HSE predicts that PbBeZn2Te4 in P3m1 has an average volume per atom of 30.7 Å^3/atom. r²SCAN gives Sr2Sc2O5 in Pnna, no. 52 a formation enthalpy of -3.38 eV per atom. r²SCAN predicts that Sr2CdUO6 in P21/c, no. 14 has a max. phonon frequency of 718 cm-1, an average phonon wavenumber of 268 cm-1, a Debye temperature θD from the average phonon frequency of 515 K, a maximum phonon gap width Δω_max of 46 cm-1, a zero-point vibrational energy of 49.9 meV per atom and a constant-volume specific heat capacity at 298 K of 0.340 kJ/(kg K). r²SCAN+rVV10 predicts that BaGdCuTe3 in Cmcm, no. 63 has an occupied Cu 3d band center relative to the valence band maximum of -2.13 eV, a number of 5s electrons per tellurium atom in filled states of 1.8, an occupied Te 5s band center relative to the valence band maximum of -10.88 eV, a number of 5p electrons per tellurium atom in filled states of 4.9 and an occupied Te 5p band center relative to the valence band maximum of -2.49 eV.